First-principles data

At the r²SCAN level, RuLiF$_{6}$ (R$\bar{3}$, No. 148) shows a bulk modulus of 19 GPa. According to HSE06, Ta$_{4}$FeS$_{8}$ (P6$_{3}$/mmc, No. 194) has a theoretical band gap of 0.00 eV. According to r²SCAN+rVV10, zinc-blende BeS (F$\bar{4}$3m, No. 216) has a volume of 14.3 Å³ per atom. According to SOGGA, ZnSrGe$_{2}$O$_{6}$ (R$\bar{3}$, No. 148) has a formation energy of -1.99 eV per atom.